r2SCAN run on Lu2N (P63/mmc) finished: volume of the unit cell = 112.3 Å³, number of formula units Z = 2
GFN1-xTB (tight binding) run on β-tin Si (I41/amd) finished: unit-cell volume (4 atoms) = 67.29 Å³, volume per atom = 16.82 Å³